{"formula": "α-quartz SiO2", "sg": "P3221", "case": "Hf on Si's site next to Zr on Si's site", "xc": "HSE06", "remark": "shallow levels aren't counted", "highest stable charge [e]": 1, "lowest stable charge [e]": -1}
{"formula": "α-quartz GeO2", "sg": "P3121", "case": "Hf on Ge's site next to N on O's site", "xc": "HSE06", "remark": "the host may rearrange around Hf_Ge–N_O(+2); shallow levels aren't counted", "highest stable charge [e]": 2}